Calculated properties

Al2BSb3 (I-4m2)
functional: hybrid DFT (HSE06)
volume of the conventional unit cell: 303.7 Å³
number of formula units Z: 2

PtAu$_{3}$Sn$_{4}$ (P2/m)
functional: DFT (PBEsol)
volume of the conventional unit cell (Z = 1): 174.6 Å³
volume per atom: 21.82 Å³

Cd$_{4}$HgS$_{2}$Se$_{3}$ (Cm)
functional: Stillinger-Weber (force field)
cell volume V (20 atoms): 531.7 Å³

Sc2Nb2C3 (R-3m)
functional: DFT (r2SCAN)
volume of the conventional unit cell (hexagonal axes, Z = 3): 285.0 Å³

AgBSe$_{2}$ (I$\bar{4}$2d)
functional: MS-PBEl
unit cell volume: 307.6 Å³
number of formula units Z: 4

Pd$_{4}$Au$_{5}$ (C2/m)
functional: MS-PBEl
conventional cell volume: 287.3 Å³
number of formula units Z: 2
volume per atom: 15.96 Å³

SiC3O8 (C2)
functional: DFT (r2SCAN)
unit cell volume (Z = 2): 238.4 Å³

Mn$_{3}$FeNi$_{2}$ (P4/mmm)
functional: MACE-MPA-0 (machine-learned potential)
unit cell volume (Z = 1): 73.66 Å³
volume per atom: 12.28 Å³

NbAu$_{5}$ (P2/m)
functional: HISS
unit cell volume (6 atoms): 104.8 Å³

BaPt$_{3}$Ga$_{4}$ (P4/mmm)
functional: N12
conventional cell volume (Z = 1): 156.0 Å³

WRu$_{2}$Zn (P4/mmm)
functional: DFT (PBEsol)
unit-cell volume: 55.68 Å³
number of formula units Z: 1
volume per atom: 13.92 Å³

Ti$_{2}$GaAl (P4/mmm)
functional: MACE-MPA-0 (machine-learned potential)
conventional cell volume: 63.63 Å³
number of atoms in the cell: 4

Sc2In2N3F3 (C2)
functional: DFT (r2SCAN)
unit-cell volume: 272.4 Å³
number of formula units Z: 2
volume per atom: 13.62 Å³

zinc hexafluorostannate (Pn$\bar{3}$)
functional: DFT (r2SCAN)
unit cell volume: 454.7 Å³
number of atoms in the cell: 32
volume per atom: 14.21 Å³

Cs$_{5}$Sr$_{2}$Sb$_{3}$ (I4/mmm)
functional: DFT (PBEsol)
volume of the unit cell: 935.2 Å³
number of formula units Z: 2
volume per atom: 46.76 Å³

Fe6TbGe6 (Cmcm, #63)
functional: DFT (r2SCAN)
unit-cell volume: 742.6 Å³
number of atoms in the cell: 52